Computed values

crystal, space group, theory, result
Ba2Pd3In6, P-62m, r2SCAN, Ba 5d PDOS at E_F (states/eV/Ba atom) 0.42; Pd 4d PDOS at E_F (states/eV/Pd atom) 0.17; In 5s PDOS at E_F (states/eV/In atom) 0.052; In 5p PDOS at E_F (states/eV/In atom) 0.48
hexagonal PuB₂ (plutonium diboride), "P6/mmm, No. 191", r2SCAN, Pu 6d PDOS at E_F (states/eV/Pu atom) 0.29; Pu 5f PDOS at E_F (states/eV/Pu atom) 1.45; B 2p PDOS at E_F (states/eV/B atom) 0.23
tetragonal Al₄Fe₉La, "I4/mcm, No. 140", r2SCAN, La 5d PDOS at E_F (states/eV/La atom) 0.69; La 4f PDOS at E_F (states/eV/La atom) 0.097; Fe 3d PDOS at E_F (states/eV/Fe atom) 0.62; Al 3p PDOS at E_F (states/eV/Al atom) 0.35
Ba3Mg8Zn3, Immm, r2SCAN, Ba 5d PDOS at E_F (states/eV/Ba atom) 1.11; Zn 3d PDOS at E_F (states/eV/Zn atom) 0.003